NaFe10Co12Bi2 [#47]
functional: r2SCAN
unit cell volume (75 atoms): 1038 Å³

CoPdCu4Zn6 [#139]
functional: PBEsol
unit cell volume (Z = 2): 297.5 Å³
volume per atom: 12.40 Å³

Fe3Al4 [I4/mmm]
functional: MEAM (force field)
unit cell volume: 185.9 Å³
number of atoms in the cell: 14

AgHg2AlO4 [I-42m]
functional: LDA
unit cell volume (Z = 2): 226.6 Å³

Al3AsS3 [#20]
functional: r²SCAN+rVV10
unit cell volume (28 atoms): 614.9 Å³

NiAs-type TiS
functional: HISS
unit cell volume (Z = 2): 57.14 Å³
volume per atom: 14.28 Å³

Fe3Ir4Ga [P4/mmm]
functional: SevenNet-0 (machine-learned potential)
remark: doubtful: it relaxed to a cell whose proportions differ from the given one's by over 8%
unit cell volume: 109.6 Å³
number of atoms in the cell: 8

Hf2TiS3Se3 [Cm]
functional: rev-vdW-DF2
unit cell volume (18 atoms): 403.5 Å³
volume per atom: 22.42 Å³

CoNi [P-6m2]
functional: PBEsol
unit cell volume: 20.76 Å³
number of atoms in the cell: 2

CSi3 [#42]
functional: PBE
unit cell volume (16 atoms): 250.4 Å³

Mg3SnGe2S6 [P-3m1]
functional: HSE06+D3
unit cell volume (12 atoms): 223.2 Å³

ordered ZnSn0.5Si0.25Ge0.25O3 [#146]
functional: PBE
unit cell volume (hexagonal axes, 60 atoms): 629.2 Å³

YCuAs2 [P4/nmm]
functional: r2SCAN
unit cell volume: 149.8 Å³
number of atoms in the cell: 8
volume per atom: 18.72 Å³

Ag2CdSiSe4 [#121]
functional: HSE06
unit cell volume: 415.0 Å³
number of atoms in the cell: 16

ordered Hf0.5Zr0.5O2 [#11]
functional: PBE
unit cell volume (12 atoms): 136.8 Å³

GaAl2Sb3 [#156]
functional: PBE+D3(BJ)
unit cell volume (Z = 1): 175.6 Å³

Cd2SnGeBr8 [P-1]
functional: r²SCAN+rVV10
unit cell volume (12 atoms): 362.4 Å³

ZrTaBSn [P3m1]
functional: OFR2
unit cell volume: 278.9 Å³
number of atoms in the cell: 16

KLiSr2I6 [#146]
functional: r²SCAN+rVV10
unit cell volume (hexagonal axes): 1270 Å³
number of formula units Z: 3

L10 TiGa
functional: r2SCAN
unit cell volume (Z = 1): 30.97 Å³
volume per atom: 15.49 Å³

ordered Hg0.2Cd0.8S0.2Te0.8 [#160]
functional: HSEsol
unit cell volume (hexagonal axes): 959.3 Å³
number of atoms in the cell: 30

CoNi2Cu [#123]
functional: optPBE-vdW
unit cell volume: 44.93 Å³
number of formula units Z: 1
volume per atom: 11.23 Å³

Pb2LaVO6 [#25]
functional: MACE-MPA-0 (machine-learned potential)
unit cell volume: 174.7 Å³
number of atoms in the cell: 10

Ge3Sn [#12]
functional: PBEsol
unit cell volume: 410.5 Å³
number of formula units Z: 4